According to r²SCAN with HSE06 band edges, a sulfur interstitial (Sᵢ) in hafnium oxysulfide (space group P2₁3, No. 198) has a zero phonon line (electron capture at charge +2) of 3.23 eV, a relaxation energy (electron capture at charge +2) of 1.28 eV, an emission peak if radiative (electron capture at charge +2) of 1.95 eV and an emission width at 300 K (electron capture at charge +2) of 0.65 eV.

According to r²SCAN with HSE06 band edges, magnesium substituting for indium (MgIn) in ordered In₀.₁₂₅Al₀.₈₇₅N (space group Cm, No. 8) (remark: further charges may be stable) has a zero phonon line (electron capture at charge 0) of 3.57 eV, a relaxation energy (electron capture at charge 0) of 0.58 eV, a mean phonon energy (electron capture at charge 0) of 74 meV, a lower bound on the Huang Rhys factor (electron capture at charge 0) of 7.8, a classical barrier to nonradiative capture (electron capture at charge 0) of 3.85 eV and an emission peak if radiative (electron capture at charge 0) of 2.99 eV.

According to r²SCAN with HSE06 band edges, P on Si's site in Mg2SiO4 (space group Cmc21) has a zero phonon line (hole capture at charge -1) of 4.33 eV, a relaxation energy (hole capture at charge -1) of 1.89 eV, a mean phonon energy (hole capture at charge -1) of 69 meV, a lower bound on the Huang Rhys factor (hole capture at charge -1) of 27.5 and an emission peak if radiative (hole capture at charge -1) of 2.44 eV.

At the DD-RSH-CAM level, Cr on Ga's site in ZnInGaO4 (space group R3m) shows a zero phonon line (electron capture at charge +1) of 2.76 eV, a relaxation energy (electron capture at charge +1) of 1.52 eV, a mean phonon energy (electron capture at charge +1) of 90 meV, a lower bound on the Huang Rhys factor (electron capture at charge +1) of 16.9, a classical barrier to nonradiative capture (electron capture at charge +1) of 0.25 eV and an emission peak if radiative (electron capture at charge +1) of 1.24 eV.

According to r²SCAN with HSE06 band edges, silicon substituting for boron (SiB) in B1 O2 Se1 Y1 (space group Cmc2₁, No. 36) has a zero phonon line (electron capture at charge 0) of 1.65 eV and a relaxation energy (electron capture at charge 0) of 1.21 eV.

At the DD-RSH-CAM level, O vacancy in CaNb2O4 (space group Pbcm) (site 4d at 0.49 0.64 0.25) shows a zero phonon line (hole capture at charge -1) of 1.48 eV, a relaxation energy (hole capture at charge -1) of 0.29 eV, a mean phonon energy (hole capture at charge -1) of 56 meV, a lower bound on the Huang Rhys factor (hole capture at charge -1) of 5.2, a classical barrier to nonradiative capture (hole capture at charge -1) of 1.22 eV and an emission peak if radiative (hole capture at charge -1) of 1.19 eV.

According to r²SCAN with HSE06 band edges, a beryllium antisite on the silicon site (BeSi) in Be1 Na2 O4 Si1 (space group P2₁/c, No. 14) (remark: further charges may be stable) has a zero phonon line (hole capture at charge -2) of 3.30 eV, a relaxation energy (hole capture at charge -2) of 1.08 eV, a mean phonon energy (hole capture at charge -2) of 71 meV, a lower bound on the Huang Rhys factor (hole capture at charge -2) of 15.3, a classical barrier to nonradiative capture (hole capture at charge -2) of 1.14 eV and an emission peak if radiative (hole capture at charge -2) of 2.22 eV.

At the r²SCAN with HSE06 band edges level, chlorine substituting for oxygen (ClO) in Ca1 O5 Te2 (space group P2₁/c, No. 14) (4e site (0.48, 0.61, 0.09)) shows a zero phonon line (hole capture at charge 0) of 2.59 eV, a relaxation energy (hole capture at charge 0) of 1.20 eV, a mean phonon energy (hole capture at charge 0) of 44 meV, a lower bound on the Huang Rhys factor (hole capture at charge 0) of 27.4, a classical barrier to nonradiative capture (hole capture at charge 0) of 0.40 eV and an emission peak if radiative (hole capture at charge 0) of 1.39 eV.

According to r²SCAN+rVV10 with HSE06 band edges, antimony substituting for selenium (SbSe) in hafnium triselenide (space group P2₁/m, No. 11) (2e site (0.61, 0.25, 0.83)) has a zero phonon line (hole capture at charge -1) of 0.75 eV, a relaxation energy (hole capture at charge -1) of 0.20 eV, a mean phonon energy (hole capture at charge -1) of 16 meV, a lower bound on the Huang Rhys factor (hole capture at charge -1) of 12.0, a classical barrier to nonradiative capture (hole capture at charge -1) of 0.39 eV and an emission peak if radiative (hole capture at charge -1) of 0.56 eV.

According to r²SCAN with HSE06 band edges, C on O's site in Li2O (space group Pnma) (remark: further charges may be stable) has a zero phonon line (electron capture at charge 0) of 3.76 eV, a relaxation energy (electron capture at charge 0) of 1.16 eV, a mean phonon energy (electron capture at charge 0) of 75 meV, a lower bound on the Huang Rhys factor (electron capture at charge 0) of 15.5 and an emission peak if radiative (electron capture at charge 0) of 2.60 eV.

At the r²SCAN with HSE06 band edges level, sulfur substituting for nitrogen (SN) in rock-salt aluminum nitride shows a zero phonon line (hole capture at charge 0) of 5.52 eV, a relaxation energy (hole capture at charge 0) of 0.50 eV, a mean phonon energy (hole capture at charge 0) of 97 meV, a lower bound on the Huang Rhys factor (hole capture at charge 0) of 5.2, a classical barrier to nonradiative capture (hole capture at charge 0) of 12.51 eV and an emission peak if radiative (hole capture at charge 0) of 5.01 eV.

At the r²SCAN with HSE06 band edges level, Mn on Ga's site in Ga5P3Se3 (space group Pmm2) (site 2g at 0 0.34 0.01) shows a zero phonon line (electron capture at charge 0) of 1.08 eV, a relaxation energy (electron capture at charge 0) of 0.22 eV, a mean phonon energy (electron capture at charge 0) of 23 meV and an emission peak if radiative (electron capture at charge 0) of 0.86 eV.